Computed values

BiAlSe3 [R-3c]
functional: PET-MAD-S 1.6 (machine-learned potential)
volume of the unit cell (hexagonal axes): 713.1 Å³
number of atoms in the cell: 30